Calculated properties

According to vdW-DF-C09, NiGeO3 (space group R-3) (R-3 order with 62% unlike pairs) (remark: not the ground state) has a total magnetic moment per atom of 0.40 μB per atom.

According to DFT-r2SCAN, BaCuAgSnGe (space group Imm2) has an E_f of -0.34 eV atom⁻¹.

At the DFT-r2SCAN level, silicon strontium oxynitride glass (Sr/(Si+Sr) = 0.31, N/(N+O) = 0.3) (remark: a learned potential made the glass) shows a static relative permittivity εr of 9.111.

According to DFT-r2SCAN, K2CaMg5Si8O24H2 (space group No. 5) has a calculated electronic band gap of 5.27 eV.

According to DFT-r2SCAN, AlPt2Zr2Sb (space group No. 122) (T = 600 K) has a frequency below which phonons contribute 50% of κL of 51 cm⁻¹ and a frequency below which phonons contribute 90% of κL of 107 cm⁻¹.

According to DFT-r2SCAN, OsMgSr2O6 (space group No. 87) has a F_vib(50 K) of 60 meV atom⁻¹, a F_vib(100 K) of 58 meV atom⁻¹, a F_vib(200 K) of 46 meV atom⁻¹, a F_vib(298 K) of 27 meV atom⁻¹, a F_vib(600 K) of -69 meV atom⁻¹ and a F_vib(1000 K) of -252 meV atom⁻¹.

According to r²SCAN with HSE06 band edges, Se vacancy in Be2SeS (space group I-42d) (in the growth that favours it most) (remark: further charges may be stable) has an E_form at the VBM (q = +2) of -0.90 eV, an E_form at the VBM (q = +1) of 1.06 eV and an E_form at the VBM (q = 0) of 3.17 eV.

According to PET-OMAD-S (machine-learned potential), Ga4Rh3Ru (space group No. 123) has a lowest Γ-point phonon frequency excluding acoustic modes (imaginary reported as negative) of 72.76 cm⁻¹.

According to r²SCAN + SOC, FeMoB (space group No. 63) has a m_orb(Mo) for M ∥ c of 0.002 Bohr magnetons and a local orbital moment on Mo for spin quantisation along the a axis of 0.002 Bohr magnetons.

At the DFT-r2SCAN level, Ca0.68Ti0.2La0.12 glass (remark: a learned potential made the glass; the alloy has partly unmixed; some cells are partly ordered; this method failed its lab check) shows a κ_tot at 100 K of 2.00 W m-1 K-1, a κ_tot at 150 K of 2.87 W m-1 K-1, a κ_tot at 200 K of 3.72 W m-1 K-1, a κ_tot at 250 K of 4.57 W m-1 K-1, a κ_tot at 400 K of 7.12 W m-1 K-1 and a κ_tot at 500 K of 8.80 W m-1 K-1.

According to SevenNet-0 (machine-learned potential), VWPd2 (space group Cmmm) has a lowest Γ-point phonon frequency excluding acoustic modes (imaginary reported as negative) of -119.0 cm⁻¹.

At the r²SCAN+rVV10 level, CdGeAs2(101) on ZnIn2Te4(100) shows a work per unit area to separate the interface into two free surfaces of 0.451 J m-2, a minimum distance across the interface d_min of 2.39 Å and an interface dipole Δ of -0.821 eV.

According to r²SCAN with HSE06 band edges, Pr on K's site in KBOF2 (space group P21/c) (site 4e at 0.35 0.72 0.85) (remark: further charges may be stable; 4f levels left out) has a (2+/+) level relative to the valence band maximum of 5.37 eV, a (2+/+) level's depth below the conduction band minimum of 2.74 eV, a (+/0) level relative to the valence band maximum of 6.97 eV and a (+/0) level's depth below the conduction band minimum of 1.14 eV.

At the r²SCAN+rVV10 level, CeTe2S (space group No. 63) shows a total magnetic moment per atom of 0.00 μB per atom.

At the r²SCAN+rVV10 level, Si0.94La0.06O1.97 glass (remark: a learned potential made the glass; the cells have voids) shows a Cahill-Pohl minimum thermal conductivity at 300 K of 0.96 W m-1 K-1, a high-temperature minimum thermal conductivity (Cahill model) of 1.1 W m-1 K-1, a vL of 5.57 km/s and a shear sound velocity of 3.27 km/s.

According to DFT-r2SCAN, PrPd3Be2 (space group P6/mmm) has an atomic volume of 15.4 Å^3/atom.

According to DD-RSH-CAM, as a correction to r²SCAN, the (011) surface plane of zinc arsenate (space group No. 14) has a surface IP (DD-RSH-CAM) of 10.62 eV and a surface EA (DD-RSH-CAM) of 3.90 eV.

According to r²SCAN+rVV10, Tl2CsTeSe (space group No. 11) has a real dielectric function ε1(633 nm) of 6.8 and an Im(ε) at 633 nm of 5.1.

According to DFT-r2SCAN, MgAgAuAl (space group F-43m) has a calculated Eg (with SOC) of 0.00 eV.

According to PBE0, a pair made of C incorporated on the Si sublattice and an O self-interstitial in quartz (silica) (space group No. 154) (remark: the host may rearrange around C_Si–O_i(+2)) has a (2+/+) level relative to the valence band maximum of 0.96 eV.

According to AM05+U, FeRbO6I (space group No. 149) (P = 10 GPa) has a maximum atom-resolved spin moment of 3.812 Bohr magnetons.

According to revM06, Hg3ZnS4 (space group I-42m) has an atomic volume of 24.5 Å^3/atom.

According to r²SCAN+rVV10, Na2ZnS2 (space group Ibam) has a total magnetic moment per atom of 0.00 μB per atom.

According to OFR2, rutile iron(II) fluoride (space group No. 136) has a spin moment of iron of 3.31 Bohr magnetons. Experiment gives it an ordered moment of 4 μB (for Fe, 23 K).